DFT results

formula  space group  functional  remark  result
lanthanum yttrium niobium oxide (La2YNb3O12)  C2/c  r2SCAN  -  magnetic moment 0.00 μB per formula unit
iron(III) fluoride  R32  r²SCAN+U  -  total spin moment 0.00 μB/formula unit
zirconium tantalum carbide (Zr4TaC4)  I4/m  r²SCAN+rVV10  the magnetic order is undecided  total spin moment 0.34 μB per formula unit
bismuth copper oxysulfide  P4/nmm  rev-vdW-DF2  -  total spin moment 0.00 μB per formula unit
scandium iron sulfide (ScFeS3)  Pm-3m  PBEsol  doubtful; another spin order may be lower  magnetic moment 2.53 μB per formula unit
La2ReO5  I4/m  PBEsol  -  total magnetic moment 0.00 μB/formula unit
Ga4P3SCl  Pnma  r²SCAN+D4  -  total magnetic moment per formula unit 0.00 μB
lithium chromium oxide (Li2CrO3)  C2/m  r²SCAN+U  -  net moment 0.00 μB/formula unit
hafnium cobalt nickel silicide (HfCoNiSi2)  I-4m2  PBE  other calculations of this phase find no net moment  total spin moment 0.77 μB per formula unit
nickel ruthenium aluminum telluride (Ni11Ru11Al20Te2)  P-4m2  r2SCAN  the magnetic order is undecided  net magnetic moment 0.00 μB/formula unit
intermetallic FeCo7  P-6m2  r2SCAN  -  total spin moment per formula unit 15.12 μB
radium europium niobium oxide (Ra3EuNb2O9)  P-3m1  r2SCAN  -  net moment per formula unit 7.00 μB
Fe5Co3B8  Cm  PBEsol  another spin order may be lower  magnetic moment 5.22 μB per formula unit
Bi2CuO4Br  P4/mbm  r²SCAN+rVV10  -  total spin moment per formula unit 0.00 μB
lanthanum manganese iron oxide (La2MnFeO6)  R-3  HISS  -  net moment per formula unit 7.0 μB
intermetallic GdCd3  P6_3/mmc  r2SCAN  other calculations of this phase find no net moment  net magnetic moment 7.47 μB per formula unit
strontium copper arsenide (SrCu4As2)  R-3m  PBEsol  -  magnetic moment 0.00 μB per formula unit
NaHoIn6  P4/mmm  r2SCAN  4f moments left out  net moment per formula unit 0.00 μB
uranium vanadium antimonide (U3VSb5)  P6_3/mcm  r2SCAN  -  magnetic moment 9.96 μB/formula unit
Ba5Te2O11  Immm  r²SCAN+rVV10  -  magnetic moment 0.00 μB per formula unit
intermetallic DyPtIn  Pnma  r2SCAN  4f moments left out  magnetic moment 0.00 μB/formula unit
In2AsP  P-4m2  r2SCAN  -  net magnetic moment per f.u. 0.00 μ_B
Ca7Ta16TeO48  Cm  r2SCAN  -  net magnetic moment per f.u. 0.00 μ_B
ZnAlSbTe  R3m  r²SCAN+rVV10  -  total magnetic moment 0.00 μB/formula unit